| crystal | symmetry | system | method | average lateral strain [%] |
|---|---|---|---|---|
| PbSrPBr | R3m | +0.5% uniaxial strain along [1-100] | r2SCAN+rVV10 | -0.157 |
| ordered Mg$_{0.6}$Zn$_{0.4}$Te | I-4m2 | +1.5% uniaxial strain parallel to [001] | r2SCAN meta-GGA | -0.567 |
| K$_{2}$HgSiTe$_{4}$ | I-42m | +1.5% uniaxial strain parallel to [001] | HSE06 hybrid DFT | -0.247 |
| CdZnSSe | R3m | -3% uniaxial strain along [0001] | r2SCAN meta-GGA | 0.993 |
| rhombohedral ordered Bi₂S₀.₅Se₀.₅Te₂ | R3m, rhombohedral | -2% uniaxial strain along [11-20] | r2SCAN+rVV10 | 0.674 |
| Co$_{6}$SiSb | P4/mmm | -0.75% uniaxial strain parallel to [001] | DFT (PBEsol) | 0.283 |